Computed values

Within PET-MAD-S 1.6+D3(BJ) (machine-learned potential), an atomically thin sheet of indium monotelluride (P-6m2, no. 187) (thickness 1 layer) is found to have a cleavage energy of 0.3 J/m². An atomically thin sheet of Ta2PdSe6 (C2/m, no. 12) (thickness 1 layer) was studied in PBE+D3(BJ), where its cleavage energy equals 0.5 J/m². Within LDA, an atomically thin sheet of orthorhombic germanium monosulfide (2-layer stack) is found to have a cleavage energy of 0.6 J/m². A sheet of Sn3GeS8 (P2/m) (1 layer) was studied in r²SCAN+D3(BJ), where its cleavage energy equals 0.3 J/m².